| Formula | Space group | Theory | Unit cell volume [Å³] | Number of formula units Z |
|---|---|---|---|---|
| cupric oxide | P42/m | r2SCAN+U | 160.6 | 8 |